BaO [P6$_3$/mmc] by DFT (r2SCAN) → distance to the convex hull 10 meV/atom, cohesion energy 5.19 eV/atom, mass density 6.05 g/cc; vs experiment: BaO (Fm-3m): cohesive energy = 984 kJ/mol (heats of formation), density = 5.992 g/cm³
SrRhGa [P4/nmm], (100) surface, 13.1 Å film by r²SCAN+SOC (remark: doubtful) → density of states within about 0.2 eV of the Fermi energy 0.553 states/eV per atom
chalcopyrite-type BeSiP$_2$, light: lamp, lifetime: 1, gap: HSE06, bands: semilocal by AMSET (on r²SCAN's bands) → electron mobility (μ$_e$) of the cell's absorber 938.2 cm²/Vs, μ$_h$ in the photovoltaic cell 443.1 cm²/Vs
KC3O3 [Fddd] by r²SCAN+SOC (remark: The undoped crystal's own electrons and holes change the coefficient by 10 μV/K or more up to 10¹⁸ per cm³ at 900 K, and the second set's often at heavier doping and lower temperature too. Those values hang on the gap, and on giving electrons and holes the same relaxation time. r2SCAN usually makes a gap too narrow. HSE06 gives these bands a gap of 1.79 eV; The holes are so heavy that they may hop rather than move in bands, which the calculation assumes) → thermopower of the undoped material at 900 K assuming DOS-proportional scattering 86 μV K⁻¹
Ag$_4$Zn$_4$Al [I4/mmm] by DFT (r2SCAN) → ε″ (interband, 0.5 eV) 53, ε″ (interband, 0.75 eV) 64, ε″ (interband, 1 eV) 41, ε″ (interband, 1.25 eV) 29, ε″ (interband, 1.5 eV) 23, ε″ (interband, 2 eV) 18
Pd$_5$AuP [P4/mmm] by DFT (r2SCAN) → average interband ε₂ between 800 and 2500 nm 45
BaMg$_2$ [Fd$\bar{3}$m] by DFT (r2SCAN) → L* 82, a* coordinate in CIELAB color space 7, b* value 8, CIELAB chroma C* 10
MnAlO$_3$ [P$\bar{1}$], at 300 K by r²SCAN+U → median free path of the heat carriers 55 nm, median group velocity of heat-carrying phonons 4.8 km s⁻¹, median heat-carrier lifetime 9.7 ps